| Crystal | Symmetry | System | Theory | Result |
|---|---|---|---|---|
| Mn3NiN | P4/mmm | - | r2SCAN meta-GGA | ρ_calc 6.64 g/cm3; decomposition energy (negative if stable) 159 meV per atom; cohesive energy per atom 4.08 eV atom⁻¹; DOS at the Fermi level 0.50 per eV per atom |
| perovskite CsCaF3 | - | no spin | r2SCAN+rVV10 | ρ_calc 4.22 g/cm3; cohesive energy per atom 4.92 eV atom⁻¹ |